Compound	Space group	Functional	Result
Lu2Pd2Pb	P4/mbm	PET-OMat-S (machine-learned potential)	unit cell volume 217.3 Å³; number of formula units Z 2
CdZnHg2STe3	Amm2	DFT-LDA	unit cell volume (16 atoms) 475.2 Å³
MoWS6	C2/m	PET-MAD-S 1.6 (machine-learned potential)	unit cell volume (16 atoms) 304.0 Å³
BiSbS₃	#11	hybrid DFT (HSE06)	unit cell volume 266.7 Å³; number of formula units Z 2; volume per atom 26.67 Å³
PdPt₃Te₄	#12	DFT (PBEsol)	unit cell volume 340.8 Å³; number of formula units Z 2
InGaSbAs	#26	DFT (r2SCAN)	unit cell volume 229.1 Å³; number of atoms in the cell 8
BaCeAuSe₃	#63	r2SCAN+rVV10	unit cell volume (24 atoms) 667.4 Å³
SrNiSn3	Pmn21	DFT (r2SCAN)	unit cell volume (10 atoms) 247.7 Å³
Sc₂TiN₂	#166	DFT (PBEsol)	unit cell volume (hexagonal axes, Z = 3) 192.8 Å³
Sn₄TeSeS₆	#160	DFT (r2SCAN)	unit cell volume (hexagonal axes) 916.4 Å³; number of formula units Z 3; volume per atom 25.46 Å³
La₂CoAg	#160	DFT (PBEsol)	unit cell volume (hexagonal axes) 307.5 Å³; number of atoms in the cell 12
Zn₆SSe₂Te₃	#38	DFT (r2SCAN)	unit cell volume 1200 Å³; number of atoms in the cell 48
BaRu2O6	F222	r2SCAN+rVV10	unit cell volume 486.7 Å³; number of atoms in the cell 36
SnPtS₄	#156	MACE-MPA-0+D3(BJ) (machine-learned potential)	unit cell volume 123.7 Å³; number of formula units Z 1
SrFCl	F-43m	DFT-LDA	unit cell volume (Z = 4) 255.6 Å³; volume per atom 21.30 Å³
Al₂Ga₂N₃As	#8	DFT-LDA	unit cell volume (Z = 2) 210.2 Å³; volume per atom 13.14 Å³
NaCo₃Se₆	#162	DFT (r2SCAN)	unit cell volume 217.2 Å³; number of formula units Z 1
Au₃VTe₄	#215	DFT (r2SCAN)	unit cell volume 244.4 Å³; number of atoms in the cell 8; volume per atom 30.55 Å³
Pb₂BiNbO₆	#123	DFT (PBE)	unit cell volume (Z = 1) 155.1 Å³
InAl₃PBi₃	#25	DFT (r2SCAN)	unit cell volume 239.9 Å³; number of formula units Z 1
Mn₂Co₃Si	#194	HSE12s	unit cell volume (Z = 2) 167.7 Å³; volume per atom 13.97 Å³
Hf₆In₂N	#164	DFT (r2SCAN)	unit cell volume 175.6 Å³; number of formula units Z 1
Pd₂PtAu₇Ag	#8	DFT (r2SCAN)	unit cell volume (22 atoms) 369.4 Å³; volume per atom 16.79 Å³
Al₄N₃As	#156	DFT (PBEsol)	unit cell volume 106.3 Å³; number of atoms in the cell 8
ScInN2	P2/m	DFT (r2SCAN)	unit cell volume 145.1 Å³; number of atoms in the cell 12
Ba₅Ta₂O₁₀	#36	r2SCANh	unit cell volume (Z = 4) 1162 Å³
Ni₂CuAl₄	#166	MACE-MPA-0 (machine-learned potential)	unit cell volume (hexagonal axes, 21 atoms) 282.6 Å³
Zr₈ON₈	#156	DFT (r2SCAN)	unit cell volume (17 atoms) 207.6 Å³
InSeBr	#160	hybrid DFT (HSE06)	unit cell volume (hexagonal axes) 291.2 Å³; number of formula units Z 3
MgHg₂S₃	#164	SCAN+rVV10	unit cell volume (Z = 1) 118.6 Å³
Ta3S4	C2/m	DFT (PBE)	unit cell volume (Z = 2) 245.1 Å³; volume per atom 17.51 Å³
eta2-AlCu	-	DFT (PBE)	unit cell volume 282.1 Å³; number of atoms in the cell 20; volume per atom 14.10 Å³